First-principles data

* YAgMgTe3 (P2_1/m, monoclinic): r2SCAN+rVV10 effective hole mass parallel to b 0.20 m0, effective hole mass along a direction 2° from the a axis 1.1 m0, hole effective mass at 2 degrees from the direction perpendicular to the ab plane 2.0 m0
* Cu3N (Pm-3m), Hg substituting for Cu, 1 in 24: r2SCAN+rVV10 calculated occupied-unoccupied gap 0.000 eV
* TiNiCuAl (F-43m): PET-OMAD-S (machine-learned potential) volume 13 A^3/atom
* CsSeO2F (Pnma, orthorhombic): DD-RSH-CAM calculated fundamental gap at the DD-RSH-CAM level 6.33 eV